Task: estimate the r²SCAN result for AgPd2Mo in P4/mmm.
Answer: Mo 4d orbital occupancy per atom 5.1, occupied Mo 4d band center relative to the Fermi level -2.66 eV, Pd 4d orbital occupancy per atom 9.2, occupied Pd 4d band center relative to the Fermi level -3.24 eV, Ag 4d orbital occupancy per atom 9.8 and occupied Ag 4d band center relative to the Fermi level -4.52 eV

Task: estimate the r²SCAN result for Zn2PtRh in Fm-3m.
Answer: TCR at 300 K 0.35 % per K, ρ(77 K) 0.58 μΩ cm, lowest 8 nm nanowire resistivity among the three axes at 300 K 22 μΩ cm, current-weighted MFP at 300 K 42 nm, Drude relaxation time at 300 K 40 fs and κe (Wiedemann–Franz, 300 K) 220 W m-1 K-1

Q: What does PBEsol give for Ca2PdIrIn in Pmmn (2 + 2 superlattice)?
A: The density of electronic states g(E) within roughly 0.4 eV on either side of the Fermi level is 0.476 states/eV per atom.

Task: estimate the r²SCAN result for IrNi7 in Fm-3m.
Answer: real part of the dielectric constant at a wavelength of 633 nm -13 and imaginary dielectric function ε2(633 nm) 28